Computed values

Crystal; Symmetry; Method; Remark; Strongest Raman line above 50 cm⁻¹ in HSE06 [cm⁻¹]
InSbS3; P21/m, monoclinic; HSE06+D3; with a line 98% as strong at 69 cm⁻¹; 279